compound & space group & theory & remark & result \\
\hline
hexagonal silver gold aluminum oxide (AgAuAl2O4) & P-6m2 & vdW-DF-C09 & - & unit-cell volume 89.82 Å³; number of formula units Z 1; volume per atom 11.23 Å³ \\
triclinic Ge3Se4 & P-1 & r²SCAN+rVV10 & - & conventional cell volume 389.6 Å³; number of formula units Z 2; volume per atom 27.83 Å³ \\
TiSi3C4 & Pmm2 & HSE06 & - & conventional cell volume 87.60 Å³; number of formula units Z 1 \\
orthorhombic GaAl4NP4 & Imm2 & PET-OMat-S (machine-learned potential) & - & unit-cell volume (20 atoms) 372.5 Å³ \\
rhombohedral gallium aluminum phosphide (GaAlP2) & R3m & SevenNet-l3i5 (machine-learned potential) & - & volume of the unit cell (hexagonal axes, 12 atoms) 249.3 Å³; volume per atom 20.77 Å³ \\
monoclinic Ge3Sn3N8 & Pm & PET-MAD-S 1.6 (machine-learned potential) & - & volume of the unit cell 201.2 Å³; number of formula units Z 1 \\
cubic barium bismuth nitride (BaBiN3) & Pm-3m & r2SCAN & - & cell volume V 83.90 Å³; number of formula units Z 1 \\
orthorhombic intermetallic W2CoPt & Pmm2 & r2SCAN & - & volume of the conventional unit cell (4 atoms) 56.63 Å³ \\
hexagonal zinc telluride (ZnTe) & P6422 & Stillinger-Weber (force field) & doubtful: it relaxed to a cell whose proportions differ from the given one's by over 8% & conventional cell volume (Z = 3) 160.8 Å³ \\
hexagonal intermetallic La23Mg4Ir7 & P63mc & r2SCAN & - & volume of the conventional unit cell 2095 Å³; number of formula units Z 2 \\
hexagonal HfSiO4 & P63mc & PBE & - & unit cell volume 285.1 Å³; number of formula units Z 2; volume per atom 23.76 Å³ \\
tetragonal Sb2Sr2ZnFe2O8 & I4/mmm & PBE+D3(BJ) & - & conventional cell volume (30 atoms) 403.9 Å³; volume per atom 13.46 Å³ \\
LaAgMgSe3 & Pmmn & r²SCAN+rVV10 & - & unit cell volume (12 atoms) 315.5 Å³ \\
orthorhombic iron antimonide (FeSb2) & Fmmm & MACE-MPA-0 (machine-learned potential) & not the ground state & unit-cell volume 477.2 Å³; number of atoms in the cell 24 \\
triclinic cadmium mercury zinc sulfide (CdHg2ZnS4) & P1 & SevenNet-0 (machine-learned potential) & - & volume of the conventional unit cell (16 atoms) 401.1 Å³; volume per atom 25.07 Å³ \\
filled β-cristobalite-type TaCsN2 & - & LAK & - & unit cell volume 714.8 Å³; number of formula units Z 8 \\